Formula & Symmetry & Case & Functional & Remark & Result \\
\hline
monoclinic Au$_{3}$Pd$_{4}$Zr$_{2}$ & C2/m, monoclinic & - & r2SCAN & - & formation energy -0.67 eV per atom \\
cubic CHf$_{3}$N$_{3}$Ti & Pm$\bar{3}$m, cubic & - & PBEsol & - & lowest optical phonon at the zone centre (negative if imaginary) 151.0 cm⁻¹ \\
TeO2 & Fdd2 & Mn on Te's site & HSE06 & - & transition level above valence band (-1/-2) 2.12 eV; transition level below conduction band (-1/-2) 2.28 eV \\
tetragonal B$_{2}$CoFeLa & I$\bar{4}$m2, tetragonal & - & vdW-DF3-opt2 & doubtful: the average over energy may be far from the value at the Fermi level itself, and can even change the other way & density of states within about 0.4 eV of the Fermi level 0.611 states/eV per atom \\